r2SCAN+rVV10 gives C16H11ClOSe (P-1) an energy offset between the first and second valence bands of 0.04 eV.
PET-OMAD-S (machine-learned potential) predicts that InGa5BAs7 (R3m) has a volume per atom of 22 Å³/atom.
r2SCAN gives NaBiS2 (R-3m) a magnitude of the Bi quadrupole coupling constant of 34.4 MHz, a highest NQR transition frequency for Bi of 5.74 MHz, a zz component of the S electric-field-gradient tensor in its principal axis system of -0.181 ×10²¹ V/m², a S-site field-gradient asymmetry parameter of 0.00, a magnitude of the S quadrupole coupling constant of 0.304 MHz and a highest NQR transition frequency for S of 0.152 MHz.
HSE06 with spin–orbit coupling predicts that holes in LaTiO2N (I212121) has a Seebeck coefficient S at T = 600 K and doping concentration 1e+18 cm⁻³ of 677 uV/K, a Seebeck coefficient S at T = 600 K and doping concentration 1e+19 cm⁻³ of 479 uV/K, a Seebeck coefficient S at T = 600 K and doping concentration 1e+20 cm⁻³ of 281 uV/K and a Seebeck coefficient S at T = 600 K and doping concentration 1e+21 cm⁻³ of 96 uV/K.
PBEsol predicts that Pb5SnS5Te (P3m1) has a lowest ω_opt(Γ) (< 0 if imaginary) of 23.80 cm^-1.
HSE06 predicts that a neutral vacancy on the Sc sublattice (VSc) (15-fold site) in Sc10As3Se3 (P31m) (48-atom supercell, elemental reference states) (remark: doubtful: it includes the strain energy of another functional's geometry) has an E_f of 1.7 eV.
r2SCAN predicts that Zn4Ga5Al2 (C2/m) has a NN Zn–Ga separation of 2.53 Å, a Zn–Zn nearest-neighbor distance of 2.57 Å and a NN Zn–Al separation of 2.62 Å.
r2SCAN+U predicts that CaMn(PO4)2 (C2/m) has an effective electron mass in the b direction of 11 m_0 and an effective mass of electrons at an angle of 41° to the crystallographic c axis of 14 m_0.
r2SCAN gives RhPt4In (C2/m) an unscreened free-electron (Drude) plasma energy of 4.39 eV, a minimum principal-axis bare plasma energy ħω_p,min of 3.62 eV, a lowest-energy plasmon of 23.77 eV, a plasmonic figure of merit −ε′/ε″ at 633 nm of 0.53, a solar-weighted absorptance of an optically thick sample of 29 % and a T_vis of a 10 nm film of 18 %.
r2SCAN predicts that K2Cd(TeO3)2 (R-3m) has a zz component of the Te electric-field-gradient tensor in its principal axis system of -38.9 ×10²¹ V/m², a Te-site field-gradient asymmetry parameter of 0.00, a zz component of the O electric-field-gradient tensor in its principal axis system of 9.90 ×10²¹ V/m², an O-site field-gradient asymmetry parameter of 0.16, a magnitude of the O quadrupole coupling constant of 6.13 MHz and a highest NQR transition frequency for O of 1.83 MHz.
r2SCAN+rVV10 gives TiAl(101) on ScN(001) (rock salt structure) (remark: this method failed its lab check) an interfacial cleavage energy of 1.47 J/m^2, a min(W_sep, 2γ_metal) of 1.47 J/m^2 and a contact angle θ of 106 deg.
r2SCAN predicts that Sm(IO3)3 (P2_1/c) has a ratio of bulk to shear moduli (K/G) of 1.65, a longitudinal acoustic velocity of 3.31 km s⁻¹, a shear sound velocity of 1.92 km s⁻¹, a Debye-averaged speed of sound of 2.13 km s⁻¹, a Debye temp. of 252 K and a κ_min of 0.63 W/(m·K).